Q: What does r2SCAN give for La2RhZn6 [P-3m1]?
A: The energy above hull is 98 meV/atom, the cohesive energy is 2.85 eV/atom, the states at Fermi level is 0.61 per eV per atom, the unenhanced Sommerfeld coefficient is 12.96 mJ/(mol K²) and the density is 7.44 g/cm³.